Calculated properties

Q: What does phonons alone in PBEsol, with the spins held in order, at 300 K give for Cu1 Mn1 Te2 (I-42d, tetragonal)?
A: The phonon-limited resistivity at 300 K is 56.71 μΩ cm and the phonon-limited mean free path of electrons at 300 K is 4.6 nm.

Task: estimate the rVV10 result for Al1 As1 C2 Ti4 (P-6m2, hexagonal).
Answer: density of states within about 0.2 eV of the Fermi level 0.577 states/eV per atom

Task: estimate the DFT (r2SCAN) result for BeSnN2 (Pna21).
Answer: elastic constant (C11) 306 GPa, elastic constant (C12) 107 GPa, elastic constant (C13) 91.5 GPa, elastic constant (C22) 313 GPa, elastic constant (C23) 83.9 GPa and elastic constant (C33) 345 GPa

Task: estimate the r²SCAN+rVV10 with HSE06 band edges result for the I4/mmm Li2CN2(101)/Pna21 MgGeN2(100) interface.
Answer: valence offset (film less substrate) -1.20 eV and conduction offset (film less substrate) -0.452 eV

Q: What does DFT (r2SCAN) give for β-BiAsO4 (at T = 300 K)?
A: The median free path (heat carriers) is 5.3 nm, the median speed (heat carriers) is 2.0 km/s and the median lifetime (heat carriers) is 3.8 ps.

Q: What does HSE06+BSE give for Al1 Cu1 S2 (P42/m, tetragonal)?
A: The binding energy of the lowest direct exciton is 0.739 eV and the refractive index at 589 nm with excitons is 2.228.
In the lab, Al1 Cu1 S2 (chalcopyrite, I-42d) shows a refractive index of 2.4. In the lab, Al1 Cu1 S2 (phase not stated) shows an exciton binding energy of 0.032 eV (single crystal, 10 K, A exciton (Gamma4), E parallel c, reflectivity).

Q: What does HSE06+SOC give for mobile holes (h⁺) in rhombohedral LaOF (R-3m, rhombohedral)?
A: The Seebeck coefficient at 900 K (doping 1e+18 per cm³) is 784 μV/K, the Seebeck coefficient at 900 K (doping 1e+19 per cm³) is 586 μV/K, the Seebeck coefficient at 900 K (doping 1e+20 per cm³) is 387 μV/K and the Seebeck coefficient at 900 K (doping 1e+21 per cm³) is 188 μV/K.

Task: estimate the r²SCAN+rVV10 result for Pd(110)/monolayer Bi2Se3 (remark: the sheet didn't stay whole).
Answer: unrelaxed work of separation 2.76 J/m², spacing 1.63 Å, work function of the contact 4.85 eV and change of vacuum level on adding the sheet 0.287 eV